First-principles data

Q: What does DFT (PBEsol) give for cubic Au₃Cr in Pm3̄m, No. 221 (+2% biaxial strain in the (001) plane)?
A: The density is 16.04 g/cm³, the mean distance to the nearest neighbour is 2.843 Å, the shortest distance from Cr to its first shell of neighbours is 2.843 Å, the longest distance from Cr to its first shell of neighbours is 2.915 Å and the strain normal to the (001) plane is -3.086 %.

Q: What does DFT (r2SCAN) give for trigonal Mg₅BaAs₄ in P3̄m1, No. 164?
A: The density is 3.86 g/cm³, the energy above competing phases is 27 meV/atom and the cohesive energy is 3.15 eV/atom.